[CCSD(T) embedded in RPA+] MgO, P migration by the interstitial mechanism, rock-salt, charge -1 (remark: this method missed its lab check): migration barrier (in all three dimensions) = 1.27 eV